crystal & space group & theory & result \\
\hline
YIn2ScN4 & Pm, no. 6 & HSE06 hybrid DFT & cell volume 125.6 Å³; number of atoms in the cell 8 \\
SrVO3 & I4/mcm, no. 140 & r2SCAN+U & cell volume (Z = 4) 229.8 Å³ \\